{"compound": "MgCdPt3Si", "space_group": "R3m", "method": "DFT (r2SCAN)", "unit-cell volume (hexagonal axes) [Å³]": 293.5, "number of atoms in the cell": 18}
{"compound": "AlIn3AsSb3", "space_group": "Pm", "method": "SOGGA", "unit-cell volume [Å³]": 249.9, "number of formula units Z": 1}